Calculated properties

- Co3Cu3Sn2 (space group R-3m): GGA-PBE cell volume V (hexagonal axes, 24 atoms) 331.0 Å³, volume per atom 13.79 Å³
- PdCoHfSi2 (space group Cmme, orthorhombic): GGA-PBEsol cell volume V (Z = 4) 282.9 Å³